| Crystal | Space group | Theory | Remark | Result |
|---|---|---|---|---|
| Cu2InAlO4 | P-31m | SevenNet-l3i5 (machine-learned potential) | - | cell volume V (24 atoms) 290.0 Å³ |
| ZrRuAuZn | #119 | MACE-MPA-0 (machine-learned potential) | - | unit-cell volume 133.9 Å³; number of atoms in the cell 8; volume per atom 16.73 Å³ |
| WMo₃S₃Se₅ | #156 | GFN1-xTB (tight binding) | doubtful: it relaxed to a cell whose proportions differ from the given one's by over 8% | unit cell volume 225.5 Å³; number of formula units Z 1 |
| ordered HgSe₀.₅Te₀.₅ | #156 | Stillinger-Weber (force field) | - | volume of the unit cell 123.3 Å³; number of atoms in the cell 4 |
| Si | Ia-3 | vdW-DF2 | - | unit-cell volume 317.6 Å³; number of atoms in the cell 16 |
| Na₄PbMgIn₂Se₂S₆ | #10 | r2SCAN | - | unit cell volume 349.3 Å³; number of atoms in the cell 16 |
| PdZr₂Se₄ | #6 | r2SCAN | - | unit cell volume (7 atoms) 166.2 Å³ |
| Ga2AlAs2Bi | P3m1 | r2SCAN | - | volume of the conventional unit cell (12 atoms) 308.7 Å³ |
| stannite-type CuMn₂InSe₄ | #121 | MACE-MPA-0 (machine-learned potential) | - | unit cell volume 410.3 Å³; number of atoms in the cell 16 |
| Fe₄Mo₃O₁₅ | #146 | r²SCAN+U | - | unit cell volume (hexagonal axes) 1115 Å³; number of atoms in the cell 66 |
| La₃ZrIr₂Rh₂ | #99 | PET-OMAD-S (machine-learned potential) | - | volume of the unit cell (8 atoms) 166.2 Å³; volume per atom 20.77 Å³ |
| BaSrBiS4 | P-1 | r²SCAN+rVV10 | - | unit cell volume 391.7 Å³; number of formula units Z 2 |